DFT results

Within r2SCAN with HSE06 band edges, an O self-interstitial in brannerite cadmium metavanadate is found to have an emission width at 300 K (electron capture at charge +1) of 0.70 eV.

Within r2SCAN with HSE06 band edges, Ge on B's site in Li3BO3 (P21/c) (remark: further charges may be stable) is found to have an emission width at 300 K (hole capture at charge -1) of 0.81 eV.

Within r2SCAN with HSE06 band edges, F on O's site in Ca2HfZrO6 (P21/c) (site 4e at 0.35 0.04 0.25) (remark: further charges may be stable) is found to have an emission width at 300 K (hole capture at charge 0) of 0.71 eV.

La vacancy in LaGeBO5 (P31) was studied in r2SCAN with HSE06 band edges (remark: further charges may be stable), where its emission width at 300 K (electron capture at charge -2) equals 0.98 eV.

Within r2SCAN with HSE06 band edges, a vacant Pt site in pyrite platinum pernitride (remark: further charges may be stable) is found to have an emission width at 300 K (electron capture at charge 0) of 0.34 eV.

An O self-interstitial in Ca<sub>2</sub>MgO<sub>3</sub> (P-3m1) was studied in r2SCAN with HSE06 band edges (remark: further charges may be stable), where its emission width at 300 K (hole capture at charge -2) equals 0.70 eV.